Pt2Ag3Au4 (space group C2/m, #12) | r2SCAN meta-GGA | imaginary part of the dielectric constant due to interband transitions at 0.5 eV 75 | imaginary part of the dielectric constant due to interband transitions at 0.75 eV 43 | imaginary part of the dielectric constant due to interband transitions at 1 eV 34 | imaginary part of the dielectric constant due to interband transitions at 1.25 eV 24 | imaginary part of the dielectric constant due to interband transitions at 1.5 eV 20 | imaginary part of the dielectric constant due to interband transitions at 2 eV 15
iron tetraboride (FeB4) (space group Pnnm, #58) | r2SCAN meta-GGA | imaginary part of the dielectric constant due to interband transitions at 3 eV 15 | imaginary part of the dielectric constant due to interband transitions at 5 eV 11
La2Cu4Al3Sn (space group P-4m2, #115) | r2SCAN meta-GGA | imaginary part of the dielectric constant due to interband transitions at 0.5 eV 59 | imaginary part of the dielectric constant due to interband transitions at 0.75 eV 36 | imaginary part of the dielectric constant due to interband transitions at 1 eV 23 | imaginary part of the dielectric constant due to interband transitions at 1.25 eV 19 | imaginary part of the dielectric constant due to interband transitions at 1.5 eV 18 | imaginary part of the dielectric constant due to interband transitions at 2 eV 16
Ti4ZnAlO2 (space group P-6m2) | r2SCAN meta-GGA | imaginary part of the dielectric constant due to interband transitions at 3 eV 10 | imaginary part of the dielectric constant due to interband transitions at 5 eV 9.1
Ni3PtGa3Al (space group R3, #146) | r2SCAN meta-GGA | imaginary part of the dielectric constant due to interband transitions at 3 eV 14 | imaginary part of the dielectric constant due to interband transitions at 5 eV 11
MgNi4Sn5 (space group C2/m, #12) | r2SCAN meta-GGA | imaginary part of the dielectric constant due to interband transitions at 0.5 eV 80 | imaginary part of the dielectric constant due to interband transitions at 0.75 eV 56 | imaginary part of the dielectric constant due to interband transitions at 1 eV 43 | imaginary part of the dielectric constant due to interband transitions at 1.25 eV 36 | imaginary part of the dielectric constant due to interband transitions at 1.5 eV 31 | imaginary part of the dielectric constant due to interband transitions at 2 eV 20
Cr2FeNi (space group Pmmm, #47) | r2SCAN meta-GGA | imaginary part of the dielectric constant due to interband transitions at 0.5 eV 19 | imaginary part of the dielectric constant due to interband transitions at 0.75 eV 24 | imaginary part of the dielectric constant due to interband transitions at 1 eV 29 | imaginary part of the dielectric constant due to interband transitions at 1.25 eV 35 | imaginary part of the dielectric constant due to interband transitions at 1.5 eV 37 | imaginary part of the dielectric constant due to interband transitions at 2 eV 36
Ba2Au6ZnSn (space group C2/m, #12) | r2SCAN meta-GGA | imaginary part of the dielectric constant due to interband transitions at 3 eV 6.1 | imaginary part of the dielectric constant due to interband transitions at 5 eV 4.5
MgHfTa (space group Cmme, #67) | r2SCAN meta-GGA | imaginary part of the dielectric constant due to interband transitions at 0.5 eV 104 | imaginary part of the dielectric constant due to interband transitions at 0.75 eV 64 | imaginary part of the dielectric constant due to interband transitions at 1 eV 46 | imaginary part of the dielectric constant due to interband transitions at 1.25 eV 31 | imaginary part of the dielectric constant due to interband transitions at 1.5 eV 22 | imaginary part of the dielectric constant due to interband transitions at 2 eV 21
Sr3Pd2Ga9 (space group Immm, #71) | r2SCAN meta-GGA | imaginary part of the dielectric constant due to interband transitions at 0.5 eV 61 | imaginary part of the dielectric constant due to interband transitions at 0.75 eV 51 | imaginary part of the dielectric constant due to interband transitions at 1 eV 44 | imaginary part of the dielectric constant due to interband transitions at 1.25 eV 36 | imaginary part of the dielectric constant due to interband transitions at 1.5 eV 33 | imaginary part of the dielectric constant due to interband transitions at 2 eV 21
ZrNb2C3 (space group Immm, #71) | r2SCAN meta-GGA | imaginary part of the dielectric constant due to interband transitions at 3 eV 8.8 | imaginary part of the dielectric constant due to interband transitions at 5 eV 12
V5W2Mo5 (space group C2/m, #12) | r2SCAN meta-GGA | imaginary part of the dielectric constant due to interband transitions at 3 eV 21 | imaginary part of the dielectric constant due to interband transitions at 5 eV 17
Pd5Ge2 (space group C2/c) | r2SCAN meta-GGA | imaginary part of the dielectric constant due to interband transitions at 3 eV 12 | imaginary part of the dielectric constant due to interband transitions at 5 eV 6.8
Sr3Pt4Al4 (space group Cmcm, #63) | r2SCAN meta-GGA | imaginary part of the dielectric constant due to interband transitions at 3 eV 7.7 | imaginary part of the dielectric constant due to interband transitions at 5 eV 4.8
AcC2 (space group I4/mmm) | r2SCAN meta-GGA | imaginary part of the dielectric constant due to interband transitions at 0.5 eV 9.8 | imaginary part of the dielectric constant due to interband transitions at 0.75 eV 5.1 | imaginary part of the dielectric constant due to interband transitions at 1 eV 2.0 | imaginary part of the dielectric constant due to interband transitions at 1.25 eV 1.2 | imaginary part of the dielectric constant due to interband transitions at 1.5 eV 0.78 | imaginary part of the dielectric constant due to interband transitions at 2 eV 0.47
PdAg5Zn6 (space group Immm) | r2SCAN meta-GGA | imaginary part of the dielectric constant due to interband transitions at 3 eV 8.9 | imaginary part of the dielectric constant due to interband transitions at 5 eV 3.9
Ca3La2Ru2 (space group C2/m, #12) | r2SCAN meta-GGA | imaginary part of the dielectric constant due to interband transitions at 0.5 eV 42 | imaginary part of the dielectric constant due to interband transitions at 0.75 eV 27 | imaginary part of the dielectric constant due to interband transitions at 1 eV 27 | imaginary part of the dielectric constant due to interband transitions at 1.25 eV 21 | imaginary part of the dielectric constant due to interband transitions at 1.5 eV 26 | imaginary part of the dielectric constant due to interband transitions at 2 eV 16
BaIn3Bi (space group I4mm, #107) | r2SCAN+rVV10 | imaginary part of the dielectric constant due to interband transitions at 3 eV 16 | imaginary part of the dielectric constant due to interband transitions at 5 eV 3.8
MoRh4Pt3 (space group I4/mmm, #139) | r2SCAN meta-GGA | imaginary part of the dielectric constant due to interband transitions at 0.5 eV 201 | imaginary part of the dielectric constant due to interband transitions at 0.75 eV 136 | imaginary part of the dielectric constant due to interband transitions at 1 eV 92 | imaginary part of the dielectric constant due to interband transitions at 1.25 eV 77 | imaginary part of the dielectric constant due to interband transitions at 1.5 eV 62 | imaginary part of the dielectric constant due to interband transitions at 2 eV 36
Sr3RhTi2O9 (space group P4/mmm) | r2SCAN meta-GGA | imaginary part of the dielectric constant due to interband transitions at 0.5 eV 0.14 | imaginary part of the dielectric constant due to interband transitions at 0.75 eV 0.04 | imaginary part of the dielectric constant due to interband transitions at 1 eV 0.10 | imaginary part of the dielectric constant due to interband transitions at 1.25 eV 1.0 | imaginary part of the dielectric constant due to interband transitions at 1.5 eV 1.2 | imaginary part of the dielectric constant due to interband transitions at 2 eV 2.1
TiV3Al2C2 (space group P3m1, #156) | r2SCAN meta-GGA | imaginary part of the dielectric constant due to interband transitions at 0.5 eV 48 | imaginary part of the dielectric constant due to interband transitions at 0.75 eV 30 | imaginary part of the dielectric constant due to interband transitions at 1 eV 29 | imaginary part of the dielectric constant due to interband transitions at 1.25 eV 24 | imaginary part of the dielectric constant due to interband transitions at 1.5 eV 22 | imaginary part of the dielectric constant due to interband transitions at 2 eV 16
VMoSe2S2 (space group P-6m2, #187) | r2SCAN+rVV10 | imaginary part of the dielectric constant due to interband transitions at 0.5 eV 0.63 | imaginary part of the dielectric constant due to interband transitions at 0.75 eV 1.6 | imaginary part of the dielectric constant due to interband transitions at 1 eV 2.2 | imaginary part of the dielectric constant due to interband transitions at 1.25 eV 2.8 | imaginary part of the dielectric constant due to interband transitions at 1.5 eV 3.7 | imaginary part of the dielectric constant due to interband transitions at 2 eV 11
SrCu2Si (space group R-3m, #166) | r2SCAN meta-GGA | imaginary part of the dielectric constant due to interband transitions at 0.5 eV 4.8 | imaginary part of the dielectric constant due to interband transitions at 0.75 eV 8.1 | imaginary part of the dielectric constant due to interband transitions at 1 eV 15 | imaginary part of the dielectric constant due to interband transitions at 1.25 eV 22 | imaginary part of the dielectric constant due to interband transitions at 1.5 eV 15 | imaginary part of the dielectric constant due to interband transitions at 2 eV 15
Rh5Zn6 (space group Immm, #71) | r2SCAN meta-GGA | imaginary part of the dielectric constant due to interband transitions at 3 eV 10 | imaginary part of the dielectric constant due to interband transitions at 5 eV 7.1
Zr2AuZn6 (space group P-3m1, #164) | r2SCAN meta-GGA | imaginary part of the dielectric constant due to interband transitions at 3 eV 14 | imaginary part of the dielectric constant due to interband transitions at 5 eV 9.5
ScHf5N6 (space group C2/m) | r2SCAN meta-GGA | imaginary part of the dielectric constant due to interband transitions at 3 eV 0.51 | imaginary part of the dielectric constant due to interband transitions at 5 eV 2.6
ZrNbIn2 (space group P4/mmm, #123) | r2SCAN meta-GGA | imaginary part of the dielectric constant due to interband transitions at 0.5 eV 52 | imaginary part of the dielectric constant due to interband transitions at 0.75 eV 51 | imaginary part of the dielectric constant due to interband transitions at 1 eV 28 | imaginary part of the dielectric constant due to interband transitions at 1.25 eV 21 | imaginary part of the dielectric constant due to interband transitions at 1.5 eV 17 | imaginary part of the dielectric constant due to interband transitions at 2 eV 16
CoIr3 (space group P-6m2, #187) | r2SCAN meta-GGA | imaginary part of the dielectric constant due to interband transitions at 0.5 eV 136 | imaginary part of the dielectric constant due to interband transitions at 0.75 eV 90 | imaginary part of the dielectric constant due to interband transitions at 1 eV 76 | imaginary part of the dielectric constant due to interband transitions at 1.25 eV 58 | imaginary part of the dielectric constant due to interband transitions at 1.5 eV 48 | imaginary part of the dielectric constant due to interband transitions at 2 eV 37
Mg2In3Ga (space group Pmm2) | r2SCAN meta-GGA | imaginary part of the dielectric constant due to interband transitions at 3 eV 7.0 | imaginary part of the dielectric constant due to interband transitions at 5 eV 1.7
Y2Rh5InSi2 (space group P4/mbm, #127) | r2SCAN meta-GGA | imaginary part of the dielectric constant due to interband transitions at 0.5 eV 48 | imaginary part of the dielectric constant due to interband transitions at 0.75 eV 35 | imaginary part of the dielectric constant due to interband transitions at 1 eV 32 | imaginary part of the dielectric constant due to interband transitions at 1.25 eV 24 | imaginary part of the dielectric constant due to interband transitions at 1.5 eV 23 | imaginary part of the dielectric constant due to interband transitions at 2 eV 17
CaRh3Ge6 (space group Cmcm, #63) | r2SCAN meta-GGA | imaginary part of the dielectric constant due to interband transitions at 0.5 eV 41 | imaginary part of the dielectric constant due to interband transitions at 0.75 eV 31 | imaginary part of the dielectric constant due to interband transitions at 1 eV 25 | imaginary part of the dielectric constant due to interband transitions at 1.25 eV 24 | imaginary part of the dielectric constant due to interband transitions at 1.5 eV 22 | imaginary part of the dielectric constant due to interband transitions at 2 eV 18
LaPdPtGe2 (space group P4/nmm, #129) | r2SCAN meta-GGA | imaginary part of the dielectric constant due to interband transitions at 3 eV 7.8 | imaginary part of the dielectric constant due to interband transitions at 5 eV 8.0